MACE-MPA-0 (machine-learned potential) gives SrScPd2Al [#119] a volume of the conventional unit cell (Z = 2) of 220.6 Å³.